Simulation summary

Q: What does PBEsol give for NaScS2 (P-3m1, no. 164) (remark: without LO-TO splitting)?
A: The ω_max(Γ) is 356 cm⁻¹.

Q: What does SevenNet-0 (machine-learned potential) give for PbNbP2O8 (C2/m, no. 12) (remark: without LO-TO splitting)?
A: The ω_max(Γ) is 1083 cm⁻¹.

Task: estimate the PET-OMat-S (machine-learned potential) result for MgLi2SiTe4 (I-42m) (remark: without LO-TO splitting).
Answer: ω_max(Γ) 368 cm⁻¹

Task: estimate the PBEsol result for GdCuOSe (P4/nmm, no. 129) (uniaxial strain ε = +2.25% along [100]) (remark: without LO-TO splitting).
Answer: ω_max(Γ) 488 cm⁻¹

Q: What does PBEsol give for In2Ga2PSb3 (P3m1, no. 156) (+1.6% axial strain along [0001] at fixed cross-section) (remark: without LO-TO splitting)?
A: The ω_max(Γ) is 296 cm⁻¹.

Q: What does PBEsol give for CaCu2AgZn2 (P-3m1, no. 164) (remark: without LO-TO splitting)?
A: The ω_max(Γ) is 209 cm⁻¹.

Q: What does PBEsol give for cuprite (Cu2O) (remark: without LO-TO splitting)?
A: The ω_max(Γ) is 651 cm⁻¹.
Measurements on Cu2O (Pn-3m) find a highest zone-centre phonon of 79 meV (Γ4- (Γ15-) mode).

Task: estimate the r²SCAN result for Sc7GaN8 (Cmmm, no. 65) (remark: without LO-TO splitting).
Answer: ω_max(Γ) 663 cm⁻¹

Q: What does PBE0 give for PtSe2 (P-3m1) (remark: it relaxed far from the starting structure; without LO-TO splitting)?
A: The ω_max(Γ) is 244 cm⁻¹.

Task: estimate the MACE-MPA-0 (machine-learned potential) result for CuPSe (Pnma, no. 62) (remark: without LO-TO splitting).
Answer: ω_max(Γ) 373 cm⁻¹

Task: estimate the r2SCAN+rVV10 result for MgHg3Te4 (Pmn21) (remark: without LO-TO splitting).
Answer: ω_max(Γ) 252 cm⁻¹

Q: What does r2SCAN+rVV10 give for MgCdTe2 (R3m, no. 160) (remark: without LO-TO splitting)?
A: The ω_max(Γ) is 254 cm⁻¹.

Q: What does PBEsol give for Be5Ti (P6/mmm) (remark: without LO-TO splitting)?
A: The ω_max(Γ) is 780 cm⁻¹.

Q: What does r²SCAN give for Fe2AlB2 MAB phase (remark: without LO-TO splitting)?
A: The ω_max(Γ) is 903 cm⁻¹.

Task: estimate the r²SCAN result for Tb2FeC4 (Ibam, no. 72) (remark: without LO-TO splitting).
Answer: ω_max(Γ) 1332 cm⁻¹

Task: estimate the r²SCAN result for KAgSbCl6 (C2, no. 5) (remark: without LO-TO splitting).
Answer: ω_max(Γ) 267 cm⁻¹

Task: estimate the PET-OMAD-S (machine-learned potential) result for Sc8Zr2ZnHg (I4/mmm, no. 139) (uniaxial strain ε = -2% along [110]) (remark: without LO-TO splitting).
Answer: ω_max(Γ) 216 cm⁻¹

Q: What does r²SCAN give for CaZnBr2 (R-3m, no. 166) (remark: without LO-TO splitting)?
A: The ω_max(Γ) is 240 cm⁻¹.

Q: What does WC give for BaAgC2 (P4/mmm, no. 123) (remark: without LO-TO splitting)?
A: The ω_max(Γ) is 576 cm⁻¹.

Q: What does PET-OMat-S (machine-learned potential) give for Ge3Sn2S2Te3 (R3m, no. 160) (remark: without LO-TO splitting)?
A: The ω_max(Γ) is 230 cm⁻¹.

Q: What does SevenNet-0 (machine-learned potential) give for MnRh2In (P4/mmm, no. 123) (biaxially strained by -1% in the (001) plane) (remark: without LO-TO splitting)?
A: The ω_max(Γ) is 211 cm⁻¹.

Q: What does PBEsol give for Na3AuTe2 (R-3c) (remark: without LO-TO splitting)?
A: The ω_max(Γ) is 200 cm⁻¹.

Task: estimate the r2SCAN+U result for BaCaCoF6 (P-31c, no. 163) (remark: has imaginary modes; without LO-TO splitting).
Answer: ω_max(Γ) 453 cm⁻¹

Task: estimate the r²SCAN result for ReFe2Ni (P4/mmm, no. 123) (under 2.5 GPa) (remark: without LO-TO splitting).
Answer: ω_max(Γ) 280 cm⁻¹